ThSi (thorium monosilicide) (Pnma, #62) by r2SCAN+rVV10 -> cell volume V (Z = 4) 193.4 Å³
C40 tantalum disilicide (P6422, #181) by GGA-PBEsol -> conventional cell volume 128.7 Å³, number of atoms in the cell 9, volume per atom 14.30 Å³
ZnWN2 (P63/mmc, #194) by HSE -> unit cell volume (8 atoms) 78.96 Å³
Ta2VO6 (C2/m, #12) by CHGNet 0.3.0 (machine-learned potential) -> unit cell volume 233.5 Å³, number of formula units Z 2, volume per atom 12.97 Å³
Na2SrI4 (C2/m) by DFT-LDA -> volume of the unit cell (14 atoms) 513.1 Å³
LaIrGe3 (I4mm, #107) by r²SCAN -> unit-cell volume 200.7 Å³, number of formula units Z 2
TiCu (P-6m2, #187) by r²SCAN -> conventional cell volume 28.44 Å³, number of atoms in the cell 2, volume per atom 14.22 Å³
TiN (titanium mononitride) by WC -> unit cell volume (8 atoms) 74.73 Å³
gamma-diindium triselenide by PET-MAD-S 1.6 (machine-learned potential) -> conventional cell volume (Z = 6) 888.3 Å³, volume per atom 29.61 Å³
Bi2OS2 (P21/c, #14) by GGA-PBEsol -> cell volume V (Z = 4) 421.7 Å³
Zn2PN3 (Cmc21) by r2SCAN+rVV10 -> unit cell volume 248.9 Å³, number of atoms in the cell 24
ordered Cd0.25Hg0.75S0.5Te0.5 (Cmm2, #35) by MACE-MPA-0 (machine-learned potential) -> cell volume V (16 atoms) 508.9 Å³
RbBiCrI6 (C2, #5) by r2SCAN+U+rVV10 -> cell volume V (18 atoms) 793.8 Å³, volume per atom 44.10 Å³
ZnTe (zinc telluride) (R3m, #160) by PBE+D4 -> volume of the unit cell (hexagonal axes, 30 atoms) 859.2 Å³
Ni2GaAl (P63/mmc) by r²SCAN -> volume of the unit cell (8 atoms) 101.3 Å³
InBAsSb (Pmm2) by r2SCAN+rVV10 -> unit cell volume (4 atoms) 91.28 Å³